Within DFT-r2SCAN, triclinic Ni₇PdPt₄ (P-1) is found to have a conventional cell volume (12 atoms) of 153.2 Å³ and a volume per atom of 12.77 Å³.
Gd₃Ga₅O₁₂ garnet was studied in r2SCAN0, where its volume of the conventional unit cell equals 1866 Å³ and its number of atoms in the cell equals 160.
orthorhombic Ag₂ZnGeS₂Te₂ (Fmm2) was studied in DFT-r2SCAN, where its unit-cell volume (32 atoms) equals 826.0 Å³.
trigonal ZrNbGaC (P3m1) was studied in DFT-HSE06, where its unit-cell volume (16 atoms) equals 246.7 Å³.
Cd4TeS3 (Cm) was studied in DFT-PBEsol, where its cell volume equals 431.3 Å³ and its number of formula units Z equals 2.
Within r2SCAN+rVV10, tetragonal CsSn₂Bi₂ (I4/mmm) is found to have a volume of the conventional unit cell of 387.5 Å³ and a number of formula units Z of 2.
Within DFT-r2SCAN, tetragonal GeMoO₄ (I4₁md) is found to have a conventional cell volume of 249.4 Å³ and a number of formula units Z of 4.
Within DFT (LDA), RbCd4As3 (R-3m) is found to have a unit cell volume (hexagonal axes) of 606.6 Å³ and a number of formula units Z of 3.
tetragonal CdZnO₂ (P-4m2) was studied in DFT-PBE, where its conventional cell volume equals 56.79 Å³ and its number of formula units Z equals 1.
tetragonal YMg₂ZrAu₄ (P4/mmm) was studied in DFT-r2SCAN, where its unit-cell volume (Z = 1) equals 156.9 Å³ and its volume per atom equals 19.61 Å³.
Within rev-vdW-DF2, orthorhombic Ba₂SmInTe₅ (Cmc2₁) is found to have a unit cell volume (Z = 4) of 1308 Å³ and a volume per atom of 36.32 Å³.
orthorhombic Ag₂Cu₄Pt (Imm2) was studied in EAM (force field), where its unit cell volume (Z = 2) equals 194.1 Å³.
monoclinic C₆H₁₆Cl₆HfN₂S₂ (P2₁/c) was studied in r2SCAN+rVV10, where its unit cell volume (Z = 2) equals 861.3 Å³.
Within DFT-r2SCAN, orthorhombic Fe₅Ru (Cmmm) is found to have a unit cell volume (12 atoms) of 147.2 Å³ and a volume per atom of 12.27 Å³.
cubic RuAuZnSn (F-43m) was studied in DFT-HSE06, where its volume of the conventional unit cell equals 260.5 Å³ and its number of atoms in the cell equals 16.
Ti4GaB6 (Cmmm) was studied in DFT-r2SCAN, where its unit cell volume equals 213.4 Å³ and its number of atoms in the cell equals 22.
tetragonal Pb₄SSeTe₂ (P4/mmm) was studied in DFT-r2SCAN, where its unit cell volume equals 253.8 Å³ and its number of atoms in the cell equals 8.
Within DFT-PBEsol, trigonal CuAuTe₂ (P3m1) is found to have a volume of the unit cell (Z = 1) of 105.6 Å³.
trigonal Mo₄SSe₇ (P3m1) was studied in rVV10, where its conventional cell volume equals 250.5 Å³ and its number of formula units Z equals 1.
monoclinic AgAl₃ (P2/c) was studied in PET-OMat-S (machine-learned potential), where its cell volume V equals 134.5 Å³, its number of formula units Z equals 2 and its volume per atom equals 16.81 Å³.
Within DFT-r2SCAN, tetragonal AgTeSe₂ (I4/mmm) is found to have a conventional cell volume of 188.3 Å³, a number of formula units Z of 2 and a volume per atom of 23.54 Å³.
Within DFT-PBE, ScPt2In (Fm-3m) is found to have a cell volume of 287.4 Å³ and a number of atoms in the cell of 16.
Within LC-ωPBE, Sr₄Al₆O₁₂Te sodalite is found to have a unit cell volume of 826.9 Å³ and a number of atoms in the cell of 46.
Within r2SCAN+D3(BJ)-ATM, SrP2O6 (C2/m) is found to have a cell volume V of 197.3 Å³, a number of atoms in the cell of 18 and a volume per atom of 10.96 Å³.